Sc5InN6 [P2/m] by WC -> cell volume V (Z = 1) 136.5 Å³
Mg2NiPd9 [P4/mmm] by r2SCAN -> cell volume V 177.4 Å³, number of formula units Z 1
AlHfTaO6 [P42nm] by MACE-MPA-0 (machine-learned potential) -> cell volume V (18 atoms) 203.0 Å³
SrPb2Hf3O9 [Cmmm] by BEEF-vdW -> cell volume V (30 atoms) 431.3 Å³, volume per atom 14.38 Å³
MgMn4Ge3 [P4/nmm] by r2SCAN -> cell volume V 801.1 Å³, number of formula units Z 6
KMg2InCl6 [P4/mmm] by r²SCAN+rVV10 -> cell volume V 240.9 Å³, number of formula units Z 1
tetragonal PbTiO3 [P4mm] by PBE -> cell volume V 69.96 Å³, number of formula units Z 1
Ta4Ga3Al [Pmm2] by HSE06 -> cell volume V 130.2 Å³, number of formula units Z 1
YbC6 [P63/mmc] by PBE+D4 -> cell volume V (Z = 2) 141.3 Å³, volume per atom 10.09 Å³
AlSiTe3 [C2/m] by rev-vdW-DF2 -> cell volume V (20 atoms) 584.6 Å³, volume per atom 29.23 Å³
half-Heusler YPdSb [F-43m] by r²SCAN+rVV10 -> cell volume V (Z = 4) 281.3 Å³
Al3BP4 [P-43m] by PBE+D3(BJ) -> cell volume V (8 atoms) 144.5 Å³, volume per atom 18.06 Å³